Computed values

Calculations on cubic Si3P4 (space group Fd-3m, No. 227) with MS1 yield a conventional cell volume of 948.3 Å³ and a number of atoms in the cell of 56. Calculations on orthorhombic Ga3Pd2Sr (space group Cmcm, No. 63) with r²SCAN yield a conventional cell volume of 460.8 Å³ and a number of atoms in the cell of 24. Calculations on monoclinic C13H18N2O5 (space group P21, No. 4) with r2SCAN+rVV10 yield a conventional cell volume of 639.2 Å³ and a number of formula units Z of 2. With PW91, we obtain for AuScTe2 (space group R3m) a conventional cell volume (hexagonal axes, Z = 3) of 405.7 Å³. With PET-MAD-S 1.6 (machine-learned potential), we obtain for trigonal InLiSe2 (space group P3m1, No. 156) a conventional cell volume (Z = 1) of 105.1 Å³. With PBEsol, we obtain for orthorhombic ordered PbSe0.125S0.625Te0.25 (space group Fmm2, No. 42) a conventional cell volume (64 atoms) of 1793 Å³ and a volume per atom of 28.01 Å³. With SevenNet-l3i5 (machine-learned potential), we obtain for hexagonal TiZrGe (space group P-62m, No. 189) a conventional cell volume (9 atoms) of 168.6 Å³. With r²SCAN, we obtain for Ti2PdIn (space group P21/m) a conventional cell volume (Z = 2) of 138.6 Å³. With r²SCAN, we obtain for tetragonal Ca2SbH2 (space group I4/mmm, No. 139) a conventional cell volume (Z = 2) of 188.5 Å³. Calculations on orthorhombic Rh3Ir (space group Cmmm, No. 65) with HSE06 yield a conventional cell volume (8 atoms) of 108.8 Å³. With TPSS, we obtain for Pb2BO3Br (space group P321) a conventional cell volume (7 atoms) of 148.5 Å³. With r²SCAN, we obtain for orthorhombic Cr3CuTeS4 (space group Pna21, No. 33) a conventional cell volume of 658.4 Å³ and a number of formula units Z of 4. With r²SCAN, we obtain for orthorhombic Co5V (space group Cmmm, No. 65) (remark: doubtful) a conventional cell volume (12 atoms) of 132.5 Å³ and a volume per atom of 11.04 Å³. Calculations on CsCl-type ZnTm with LAK yield a conventional cell volume (2 atoms) of 44.68 Å³ and a volume per atom of 22.34 Å³. Calculations on Ga3NSbAs (space group Cc) with HSE06 yield a conventional cell volume of 479.9 Å³ and a number of formula units Z of 4. With r²SCAN, we obtain for orthorhombic USr2BaN4 (space group Fmm2, No. 42) a conventional cell volume (32 atoms) of 597.1 Å³ and a volume per atom of 18.66 Å³. Calculations on orthorhombic CTe2 (space group Pbcn, No. 60) with rVV10 yield a conventional cell volume of 406.9 Å³ and a number of atoms in the cell of 12. Calculations on monoclinic Zr2HfO6 (space group P21/c, No. 14) with r²SCAN yield a conventional cell volume (Z = 4) of 421.6 Å³. With r2SCAN+rVV10, we obtain for rhombohedral VCrLiTe3 (space group R-3, No. 148) a conventional cell volume (hexagonal axes, 36 atoms) of 821.5 Å³. Calculations on monoclinic ordered Al2As0.5Sb0.5Bi (space group P2/m, No. 10) with HSEsol yield a conventional cell volume of 181.3 Å³ and a number of atoms in the cell of 8. With HSEsol, we obtain for cubic ordered Mg0.75Zn0.25Se (space group P-43m, No. 215) a conventional cell volume (8 atoms) of 199.7 Å³. With SevenNet-0 (machine-learned potential), we obtain for hexagonal Al3NiCoIrZr3 (space group P-62m, No. 189) a conventional cell volume of 300.4 Å³ and a number of atoms in the cell of 18. Calculations on V2PtGa (space group P4/mmm) with r²SCAN yield a conventional cell volume of 57.24 Å³ and a number of formula units Z of 1. With r2SCAN+rVV10, we obtain for BaGeP2S6 (space group P21) a conventional cell volume of 489.0 Å³, a number of formula units Z of 2 and a volume per atom of 24.45 Å³.